{"formula": "palladium platinum silicide PdPtSi2", "sg": "P4mm", "xc": "AM05", "DOS within ~0.2 eV of EF [states/eV per atom]": 0.192, "avg. Fermi velocity vF [10⁵ m/s]": 7.269}